DFT results

Formula & Symmetry & System & Functional & Result \\
\hline
AlPt$_7$ & Fm$\bar{3}$m, No. 225 & point defect $\mathrm{V_{Al}}^{0}$, 32 atoms per supercell & PBEsol+SOC & density of states within about 0.4 eV of the Fermi level 0.980 states/eV per atom \\
Mg2CrMn3S8 & R-3m & - & GGA-PBEsol & density of states within about 0.4 eV of the Fermi level 0.598 states/eV per atom; spin polarisation near the Fermi level -67.68 %; largest spin moment on one atom 2.611 μB \\
Co3CuAl2 & P4mm & - & MS0 & density of states within about 0.4 eV of the Fermi level 0.624 states/eV per atom; spin polarisation near the Fermi level -37.32 %; largest spin moment on one atom 1.482 μB \\
La$_3$PSe$_2$ & C2/m, No. 12 & point defect $\mathrm{Se_{P}}^{0}$, 36 atoms per supercell & GGA-PBEsol & density of states within about 0.4 eV of the Fermi level 0.490 states/eV per atom \\